Within PBE+D3(BJ), a two-dimensional (2D) nanosheet of monoclinic LiGaCl4 (lithium tetrachlorogallate) [C2/m] (3 layers) is found to have a cleavage energy Ecl of 0.2 J/m^2.
ScCuAsCl [P-3m1] was studied in HSE06, where its calculated energy band gap equals 1.4 eV.
Within r2SCAN+rVV10, tetragonal Zr2Cu is found to have a spectral bandwidth of optical hyperbolicity of 0.00 eV, a chroma C* of 6, a L* colour parameter of 81, a CIE a* of -2, a b* component in CIE L*a*b* color space of -5 and a lowest principal plasma energy of 3.55 eV.
Pd2AuIn [I4/mmm] was studied in PBEsol, where its resistivity of a square wire of width 8 nm at 300 K equals 12.5 uOhm cm.
Within r2SCAN, Y2Fe9Al8 [R-3m] is found to have a maximum atomic magnetic moment μ_max of 2.66 Bohr magnetons, a saturation magnetic polarisation Js of 0.80 T, a magnitude of the spin polarization at the Fermi level of 38 % and an energy by which FM order is favored over the best competing order of 50 meV per magnetic atom.
trigonal InGaTeO6 [P312] was studied in r2SCAN, averaged at 300 K, where its mean hole effective mass mh* equals 4.931 m0.
rhombohedral Tl2Cd3Cl8 [R-3m] was studied in r2SCAN+rVV10, where its calculated energy band gap equals 4.0 eV.
CaCdGe [P-62m] was studied in r2SCAN, where its net spin moment equals 0.0 Bohr magnetons per atom.
Within r2SCAN, hexagonal Y5Pb3 [P63/mcm] is found to have a maximum atomic magnetic moment μ_max of 0.06 Bohr magnetons, a saturation magnetic polarisation Js of 0.02 T, a magnitude of the spin polarization at the Fermi level of 2 % and an energy by which FM order is favored over the best competing order of 0.0 meV per magnetic atom.
Within r2SCAN+U, tetragonal BaCo2O4 [I-4] is found to have a crystallographic density Dx of 4.67 g/cm3.
KPtB [Cmce] was studied in r2SCAN, where its solar absorptance αs (flat surface) equals 54 %, its quasi-static Q_LSPR (−ε1/ε2) at 633 nm equals 0.66, its reflectance R at λ = 633 nm equals 50 %, its visible light transmission (VLT) at 10 nm film thickness equals 57 %, its polarization contrast in reflectance at 633 nm equals 56 points and its median-to-maximum ratio of the plasma frequencies along the three principal axes equals 0.99.
KSbTeO6 [P312] (temperature: 300) was studied in Boltzmann equation in r2SCAN, where its mean κ_lat at T = 300 K obtained by solving the phonon Boltzmann equation with r2SCAN force constants equals 8.30 W/m·K.
Y2MgB6 [R-3m] was studied in PBEsol, where its bulk elastic modulus equals 163 GPa.
hexagonal LiAuGe [P63/mmc] was studied in MACE-MPA-0 (machine-learned potential), where its lowest optical phonon frequency at Γ (imaginary shown as negative) equals 36.23 cm-1.
trigonal GaBNP [P3m1] (+3% biaxial strain in the (0001) plane) was studied in PBEsol, where its elastic stiffness constant C33 equals 397.6 GPa, its elastic stiffness constant C44 equals 82.24 GPa, its E(ε) − E(0) equals 25.25 meV/atom, its average in-plane normal stress (+ tensile, − compressive) equals 11.04 GPa, its polycrystalline Poisson's ratio ν (Hill average) equals 0.177 and its isotropic aggregate VP equals 8.147 km/s.
Within PBE, the tetragonal CoAg(1 1 0) surface [P4/nmm] (5.8 Å film) is found to have a WF of 4.3 eV.